Within DFT (PBEsol), ordered Mo<sub>0.375</sub>W<sub>0.625</sub> (space group I-4m2, tetragonal) (in the unit cell of Nb<sub>3</sub>W<sub>5</sub>) is found to have a density of states within about 0.2 eV of the Fermi level of 0.538 states/eV per atom.

Within r2SCAN+U, VPO<sub>4</sub> (vanadium(III) phosphate) (space group Pnma, orthorhombic) is found to have a bulk over shear modulus of 1.75, a longitudinal sound speed of 7.58 km/s, a transverse sound speed of 4.32 km/s, a mean sound speed of 4.80 km/s, a Debye temperature of 642 K and a minimum lattice thermal conductivity of 1.8 W/(m K).

Within GFN1-xTB (tight binding), SnGe2Si5 (space group I-42m) is found to have a lowest optical phonon at the zone centre (negative if imaginary) of 65.11 cm⁻¹.

Within r2SCAN meta-GGA, CrFe<sub>6</sub>Mn (space group R-3m, rhombohedral) is found to have an interband ε2 (0.5 eV) of 72, an interband ε2 (0.75 eV) of 64, an interband ε2 (1 eV) of 47, an interband ε2 (1.25 eV) of 39, an interband ε2 (1.5 eV) of 32 and an interband ε2 (2 eV) of 32.